DFT results

With r2SCAN+U, we obtain for V₂Al₂O₇ in C2/c, #15 a shear modulus of elasticity of 56.2 GPa, an E of 148 GPa, a Poisson's ratio of 0.32, a ρ_calc of 3.54 g/cm³, a bulk modulus B of 129 GPa and a Ranganathan–Ostoja-Starzewski anisotropy index of 0.90. With DFT (r2SCAN), we obtain for ZrZnSr₂S₅ in Cmc2₁, #36 a shear modulus of elasticity of 30.1 GPa, an E of 75.8 GPa, a Poisson's ratio of 0.26, a ρ_calc of 3.96 g/cm³, a bulk modulus B of 51.3 GPa and a Ranganathan–Ostoja-Starzewski anisotropy index of 0.54. With DFT (r2SCAN), we obtain for ordered CaIn₀.₅Ga₀.₅ in P4/mmm, #123 a shear modulus of elasticity of 24.9 GPa, an E of 61.9 GPa, a Poisson's ratio of 0.24, a ρ_calc of 4.19 g/cm³, a bulk modulus B of 39.9 GPa and a Ranganathan–Ostoja-Starzewski anisotropy index of 2.5. Calculations on ZrRuOsSn in F-43m with r2SCAN+rVV10 yield a shear modulus of elasticity of 122 GPa and an E of 310 GPa.